{"compound": "MgS0.1875Se0.8125/InP on InP(110)", "method": "HSE06 with spin–orbit coupling", "valence-band edge of MgS₀.₁₈₇₅Se₀.₈₁₂₅ above that of InP [eV]": -1.458, "calculated band gap E_g of MgS₀.₁₈₇₅Se₀.₈₁₂₅ [eV]": 3.602, "calculated band gap E_g of InP [eV]": 1.384}